Task: estimate the r²SCAN result for TlBS3 (P2_1/c, No. 14).
Answer: convex hull distance ΔE_hull 8 meV/atom, cohesion energy 3.88 eV atom⁻¹, mass density 4.68 g/cm^3 and heat of formation with spin-orbit effects included -0.421 eV atom⁻¹

Task: estimate the r²SCANh result for Nb8ZrY7O32 (P1, No. 1).
Answer: mass density 5.65 g/cm^3 and ΔE vs. competing phases 18 meV/atom